{"formula": "Al1 Ca5 Mg4", "sg": "P4/mmm", "xc": "r2SCAN+SOC", "unit cell volume (10 atoms) [Å³]": 300.5}
{"formula": "NaMgAs", "sg": "F-43m", "xc": "r²SCAN", "unit cell volume [Å³]": 272.8, "number of formula units Z": 4}
{"formula": "Ga2 Mg1 Y2", "sg": "P4/mbm", "xc": "r²SCAN", "unit cell volume (10 atoms) [Å³]": 233.1}
{"formula": "Mo1 Se4 Sr1", "sg": "I41/a", "xc": "LDA+U", "unit cell volume (Z = 4) [Å³]": 657.1}